Simulation summary

Q: What does r2SCAN+U give for K3CeCr2O8 [Cm]?
A: The net magnetization is 0.15 T.

Q: What does r²SCAN give for La2MnO2Se2 [Cmc21]?
A: The n(O 2p) per atom summed over filled states is 4.7, the oxygen 2p band centre (filled states only, valence band top at zero) is -3.45 eV, the n(Se 4p) per atom summed over filled states is 4.8 and the selenium 4p band centre (filled states only, valence band top at zero) is -2.13 eV.

Q: What does r2SCAN+rVV10 give for amorphous As39Sb28Se33 (remark: a learned potential made the glass)?
A: The mass density is 5.135 g/cm3, the Young's modulus of elasticity is 23.0 GPa, the average coordination number is 2.70, the mean bond length ⟨d⟩ is 2.593 Å and the formation energy E_f is -0.0160 eV per atom.

Task: estimate the r²SCAN result for LiPdInF6 [P42nm].
Answer: ΔE to next VB (same spin) 0.00 eV

Task: estimate the r²SCAN result for Au6Zn5 [Immm].
Answer: ε″ (interband, 0.5 eV) 97, ε″ (interband, 0.75 eV) 62, ε″ (interband, 1 eV) 41, ε″ (interband, 1.25 eV) 22, ε″ (interband, 1.5 eV) 13 and ε″ (interband, 2 eV) 7.5

Task: estimate the r2SCAN+rVV10 result for the 121Sb Mössbauer spectrum of SbTeSe3 [P21/m].
Answer: antimony isomer shift referenced to InSb -5.04 mm/s, eQV_zz(Sb) 2.95 mm/s, EFG tensor eigenvalue V_zz for Sb -6.72 ×10²¹ V/m² and EFG asymmetry parameter η at the Sb site 0.22

Q: What does r²SCAN give for Ag6Zn2Ga [C2/c]?
A: The intraband plasma frequency is 6.74 eV, the root-mean-square Fermi velocity is 10.5 ×10⁵ m/s, the ρλ is 12.1 ×10⁻¹⁶ Ω m², the plasma frequency along the direction where it is lowest is 6.56 eV, the maximum plasma frequency is 7.07 eV and the resistivity scaling figure of merit ρλ for the best axis is 10.8 ×10⁻¹⁶ Ω m².

Q: What does r²SCAN give for ScPtSi [P-62m]?
A: The Fermi-level density of states g(E_F) in the presence of SOC is 0.39 per eV per atom and the cohesive energy per atom with spin-orbit coupling (SOC) is 5.81 eV per atom.

Q: What does PBE0 give for C on O's site next to Ca on Hf's site in monoclinic HfO2 [P21/c]?
A: The E_b ((C_O–Ca_Hf)^{2+} from C_O^{4+} + Ca_Hf^{2-}, energy cost of separating the pair) is 2.58 eV, the E_b ((C_O–Ca_Hf)^{0} from C_O^{2+} + Ca_Hf^{2-}, energy cost of separating the pair) is 1.69 eV, the E_b ((C_O–Ca_Hf)^{1-} from C_O^{1+} + Ca_Hf^{2-}, energy cost of separating the pair) is 1.02 eV, the E_b ((C_O–Ca_Hf)^{3-} from C_O^{1-} + Ca_Hf^{2-}, energy cost of separating the pair) is -0.54 eV and the E_b ((C_O–Ca_Hf)^{4-} from C_O^{2-} + Ca_Hf^{2-}, energy cost of separating the pair) is -1.66 eV.

Q: What does r²SCAN give for Ta4Nb2C5 [C2/m]?
A: The ρ is 12.15 g/cm3, the formation energy with respect to competing phases is 5 meV atom⁻¹, the cohesive energy is 8.20 eV per atom and the N(E_F) is 0.33 per eV per atom.

Q: What does r²SCAN give for TiTaFeRu [P4mm]?
A: The mean Bader effective charge Q_B of Ti is 1.35 e, the mean Bader effective charge Q_B of Ta is 1.00 e, the mean Bader effective charge Q_B of Fe is -0.95 e and the mean Bader effective charge Q_B of Ru is -1.40 e.

Q: What does r2SCAN+rVV10 give for MoTe2 monolayer in contact with Ta(111)?
A: The rigid work of separation is 1.61 J/m^2, the interfacial spacing is 2.30 Å, the WF of the contact is 3.91 eV and the change in vacuum level upon adsorption of the 2D material is 0.379 eV.

Q: What does r²SCAN give for RbCd2MnO4(OH)4 [P-1]?
A: The atomic volume is 13.0 Å3/atom.

Task: estimate the r²SCAN result for Sr6Zr2SnO10S2 [P-1].
Answer: atomic volume 16.7 Å3/atom

Q: What does r2SCAN+U give for GdMnGe2O7 [Cmme] (remark: the magnetic order is undecided)?
A: The max. atomic moment is 6.89 μB, the net magnetization is 0.00 T and the energetic preference for ferromagnetism over the lowest-lying alternative ordering is -3 meV per magnetic atom.

Task: estimate the r²SCAN result for Ag2Ga2GeO6 [C2/m] (evaluated at temperature T = 300 K).
Answer: lattice thermal conductivity κ_L in the a direction 15 W/(m·K), phonon thermal conductivity along b 14 W/(m·K) and lattice thermal conductivity κ_l in the c direction 22 W/(m·K)

Q: What does HSE give for AgAuIn2O4 [P-6m2]?
A: The ion-clamped dielectric constant is 4.98, the real part of the refractive index is 2.23, the Δn is 0.133, the below-gap reflectance is 0.145 and the high-frequency polarizability α_∞ is 16.1 Å³ per formula unit.

Q: What does r²SCAN give for MgMnN2 [R-3m]?
A: The calculated direct gap E_g^dir is 1.24 eV.

Task: estimate the phonons alone in r2SCAN, at 300 K result for SrLaSe2 [P4/mmm] (spin-orbit: if heavy).
Answer: intrinsic (phonon-limited) resistivity ρ at room temperature 21.25 μΩ cm and r2SCAN electron mean free path at room temperature, including any spin-orbit correction 10.6 nm

Q: What does vdW-DF3-opt1 give for Ti3MnPd4 [P4/mmm]?
A: The density of states within about 0.4 eV of the Fermi energy is 0.668 states/eV per atom.

Q: What does r2SCAN+rVV10 with HSE06 band edges give for Cu3TaTe4(110) with a SrS2(112) overlayer?
A: The VBO (SrS2 − Cu3TaTe4) is -0.30 eV and the CBO (SrS2 − Cu3TaTe4) is 0.44 eV.

Q: What does GGA-PBEsol give for FeMn2Pt2Ni4 [Immm] (remark: not the ground state)?
A: The bulk elastic modulus is 182 GPa.

Task: estimate the r²SCAN result for CuNi4InSe8 [F-43m].
Answer: net magnetization 0.17 T and electron spin polarisation at ε_F 100 %

Q: What does PET-OMat-S (machine-learned potential) give for ordered Cu5Al0.5In0.5 [P-62m] (-2% (0001) biaxial strain)?
A: The strain energy is 8.037 meV atom⁻¹ and the mean biaxial stress (tension positive) is -5.305 GPa.

Q: What does r2SCAN+rVV10 give for C26H26O8 [P-1]?
A: The elastic stiffness C11 is 22.4 GPa, the elastic stiffness C12 is 10.6 GPa, the elastic stiffness C13 is 7.4 GPa, the elastic stiffness C22 is 32.5 GPa, the elastic stiffness C23 is 6.0 GPa and the elastic stiffness C33 is 22.6 GPa.

Task: estimate the r²SCAN result for the strontium indium oxide(001) surface [Pnma] (outermost layer O, subsurface O and Sr).
Answer: surface energy 1.23 J/m^2

Task: estimate the r2SCAN+U result for LaAgMgFeO6 [Pc].
Answer: n(Fe 3d) per atom summed over filled states 5.6, iron 3d band centre (filled states only, valence band top at zero) -5.43 eV, n(O 2p) per atom summed over filled states 5.0 and oxygen 2p band centre (filled states only, valence band top at zero) -2.40 eV

Q: What does r2SCAN with HSE06 band edges give for a bismuth vacancy defect in lisiguangite (BiCuPtS3) (growth conditions most conducive to defect formation)?
A: The E_f(q = +1, E_F = E_VBM) is 2.00 eV and the E_f(q = -3, E_F = E_VBM) is 3.80 eV.

Q: What does r²SCAN give for C15 CuBe2?
A: The mean Bader effective charge Q_B of Cu is -0.65 e and the mean Bader effective charge Q_B of Be is 1.40 e.

Q: What does r²SCAN give for ordered InP0.6As0.4 [C2]?
A: The atomic volume is 26.8 Å3/atom.

Q: What does r2SCAN+U give for double perovskite Ca2FeMoO6?
A: The inverse volume compressibility is 148 GPa.

Task: estimate the r²SCAN result for La5CS4 [I4/m].
Answer: average QTAIM atomic volume of La 22.4 Å³, average QTAIM atomic volume of C 22.9 Å³ and average QTAIM atomic volume of S 28.3 Å³